r²SCAN+rVV10 with HSE06 band edges run on Im-3m K(100) on P21/c Ba2Bi2O5(011) (remark: this method failed a lab check: a barrier's change between two metals on one substrate) finished: Schottky barrier height for electrons = -0.0493 eV, Schottky barrier height for holes = 2.78 eV
r²SCAN with HSE06 band edges run on TiPdGe on SiGe(110) (remark: this method failed its lab check) finished: Schottky barrier height for electrons = 0.68 eV, Schottky barrier height for holes = 0.36 eV
r2SCAN run on Si impurity on the Ge site at the Al(001)/Ge(001) interface, 1.55×10¹⁴/cm² (remark: an idealized interface; this method failed its lab check) finished: n-type Schottky barrier height = 0.16 eV, hole barrier height = 0.19 eV
r²SCAN+rVV10 with HSE06 band edges run on spinel-type ZnGa2O4(001)–TiN(001) interface finished: Schottky barrier height for electrons = -0.19 eV